Compound & Space group & Method & Result \\
\hline
triclinic C₂₈H₂₈Cl₂Sn₂ & P1̄ & r2SCAN+rVV10 & ⟨q_Bader⟩(Sn) 1.67 e; ⟨q_Bader⟩(C) -0.12 e; ⟨q_Bader⟩(H) 0.05 e; ⟨q_Bader⟩(Cl) -0.67 e \\
LiBa3Re2O9 & P-3m1 & r²SCAN & ⟨q_Bader⟩(Li) 0.92 e; ⟨q_Bader⟩(Ba) 1.60 e; ⟨q_Bader⟩(Re) 2.62 e; ⟨q_Bader⟩(O) -1.22 e \\
rhombohedral Na₄NiF₆ & R3̄c & r2SCAN+U & ⟨q_Bader⟩(Na) 0.90 e; ⟨q_Bader⟩(Ni) 1.43 e; ⟨q_Bader⟩(F) -0.84 e \\
monoclinic C₁₂H₁₁CdN₉O₃ & C2 & r2SCAN+rVV10 & ⟨q_Bader⟩(Cd) 1.40 e; ⟨q_Bader⟩(C) 0.88 e; ⟨q_Bader⟩(O) -1.22 e; ⟨q_Bader⟩(N) -1.29 e; ⟨q_Bader⟩(H) 0.29 e \\
monoclinic BaTiGe₂O₇ & C2 & r²SCAN & ⟨q_Bader⟩(Ba) 1.62 e; ⟨q_Bader⟩(Ti) 2.40 e; ⟨q_Bader⟩(Ge) 2.47 e; ⟨q_Bader⟩(O) -1.28 e \\
TaNb5C6 & C2/m & r²SCAN & ⟨q_Bader⟩(Ta) 2.04 e; ⟨q_Bader⟩(Nb) 1.84 e; ⟨q_Bader⟩(C) -1.87 e \\
monoclinic LaIrSi & P2₁/c & r²SCAN & ⟨q_Bader⟩(La) 1.54 e; ⟨q_Bader⟩(Ir) -2.01 e; ⟨q_Bader⟩(Si) 0.47 e \\
CsK4AgP2 & P63/mmc & r2SCAN+rVV10 & ⟨q_Bader⟩(Cs) 0.65 e; ⟨q_Bader⟩(K) 0.73 e; ⟨q_Bader⟩(Ag) -0.32 e; ⟨q_Bader⟩(P) -1.62 e \\
SrMgGe & P4/nmm & r²SCAN & ⟨q_Bader⟩(Sr) 1.32 e; ⟨q_Bader⟩(Mg) 1.48 e; ⟨q_Bader⟩(Ge) -2.80 e \\
YBiPuO2 & I4mm & r²SCAN & ⟨q_Bader⟩(Y) 2.07 e; ⟨q_Bader⟩(Bi) -1.22 e; ⟨q_Bader⟩(Pu) 1.90 e; ⟨q_Bader⟩(O) -1.38 e \\
orthorhombic Y₆Pd₅Ga & Cmmm & r²SCAN & ⟨q_Bader⟩(Y) 1.63 e; ⟨q_Bader⟩(Pd) -1.69 e; ⟨q_Bader⟩(Ga) -1.33 e \\
tetragonal Tl₂CdSiTe₄ & I4̄2m & r2SCAN+rVV10 & ⟨q_Bader⟩(Tl) 0.49 e; ⟨q_Bader⟩(Cd) 0.60 e; ⟨q_Bader⟩(Si) 0.83 e; ⟨q_Bader⟩(Te) -0.60 e \\